La2NiSi3 (lanthanum nickel silicide) [Pmm2, #25] | WC | cell volume V (Z = 1) 123.2 Å³ | volume per atom 20.54 Å³
dicobalt nitride [Pnnm, #58] | DFT-LDA | unit-cell volume 51.61 Å³ | number of formula units Z 2
C23H12OS2 [C2] | r2SCAN+rVV10 | conventional cell volume (152 atoms) 1537 Å³
SnPb3O4 [I4mm] | GGA-PBEsol (remark: doubtful: it relaxed to a cell whose proportions differ from the given one's by over 8%) | unit cell volume 310.2 Å³ | number of atoms in the cell 16
UCaO4 (uranium calcium oxide) [R-3m, #166] | r²SCAN | unit-cell volume (hexagonal axes) 229.0 Å³ | number of atoms in the cell 18 | volume per atom 12.72 Å³
Hg5CdSe2Te4 [Cm, #8] | GGA-PBEsol | conventional cell volume 779.0 Å³ | number of formula units Z 2
AlBN2 [R3m, #160] | PET-OMAD-S (machine-learned potential) | unit cell volume (hexagonal axes, Z = 3) 98.45 Å³
Ga4N2PSb [Amm2, #38] | PET-MAD-S 1.6 (machine-learned potential) | conventional cell volume (Z = 2) 274.3 Å³
MnCo5Sb [P4/mmm] | DFT-LDA | unit cell volume 82.23 Å³ | number of formula units Z 1
Fe3Co3Pt2 [R-3m] | r²SCAN | unit cell volume (hexagonal axes) 301.9 Å³ | number of formula units Z 3 | volume per atom 12.58 Å³
ErHo7FeCd3 [P63mc] | GGA-PBE | unit cell volume 636.0 Å³ | number of atoms in the cell 24
aluminum nitride [F-43m, #216] | optB88-vdW | cell volume V (8 atoms) 84.69 Å³
SnSi2N4 [P21/m, #11] | PET-OMAD-S (machine-learned potential) | cell volume 172.9 Å³ | number of formula units Z 2
zinc-blende mercury sulfide | r²SCAN | volume of the conventional unit cell (Z = 4) 208.1 Å³ | volume per atom 26.01 Å³
BaLa2Hg4 intermetallic [Immm, #71] | SevenNet-l3i5 (machine-learned potential) | volume of the unit cell 460.3 Å³ | number of atoms in the cell 14
TaIr5 intermetallic [C2/m, #12] | r²SCAN | unit cell volume 176.2 Å³ | number of formula units Z 2
V7Pd intermetallic [Im-3m, #229] | GGA-PBEsol | volume of the unit cell 208.9 Å³ | number of atoms in the cell 16 | volume per atom 13.05 Å³
Ti2Ru3IrAl2 intermetallic [I-4m2, #119] | GGA-PBEsol | cell volume (16 atoms) 219.0 Å³ | volume per atom 13.69 Å³
Ga5ScN6 (gallium scandium nitride) [Cm, #8] | vdW-DF-C09 | conventional cell volume 289.4 Å³ | number of formula units Z 2
Bi3Cd2Mg2Li4Sb [Fmm2, #42] | PET-MAD-S 1.6 (machine-learned potential) | volume of the unit cell 1245 Å³ | number of formula units Z 4
In4Ga2As3Sb3 [C2] | MACE-MPA-0 (machine-learned potential) | volume of the conventional unit cell 735.6 Å³ | number of atoms in the cell 24
CoCsSiO4 [Pna21, #33] | PBE+U | volume of the unit cell 494.5 Å³ | number of formula units Z 4
KPd3O5 (potassium palladium oxide) [Cm, #8] | HSE06+D3 | volume of the unit cell (18 atoms) 294.1 Å³
alpha-PbO2-type GeO2 [Pbcn] | GGA-PBEsol | volume of the unit cell 110.8 Å³ | number of formula units Z 4 | volume per atom 9.235 Å³
L10 NiCo | SevenNet-l3i5 (machine-learned potential) | unit cell volume 21.70 Å³ | number of atoms in the cell 2 | volume per atom 10.85 Å³
Ir3In intermetallic [Pm-3m, #221] | r²SCAN | unit cell volume (Z = 1) 61.78 Å³
PdCu3 intermetallic [P63/mmc, #194] | r2SCAN+D3(BJ) | cell volume (8 atoms) 96.89 Å³
Ge2Sc [Fmmm, #69] | GGA-PBEsol | unit cell volume 216.6 Å³ | number of formula units Z 4
Li4InGe (lithium indium germanide) [P-6m2, #187] | GGA-PBE | cell volume V 103.7 Å³ | number of atoms in the cell 6 | volume per atom 17.28 Å³
CaPbSe2 (calcium lead selenide) [P4/mmm, #123] | r2SCAN+rVV10 | cell volume V 110.4 Å³ | number of atoms in the cell 4 | volume per atom 27.60 Å³
cadmium tin nitride [Pna21, #33] | r²SCAN | unit cell volume (Z = 4) 249.8 Å³ | volume per atom 15.61 Å³
Y2PtP2S [P1] | r2SCAN+rVV10 | cell volume V (72 atoms) 1406 Å³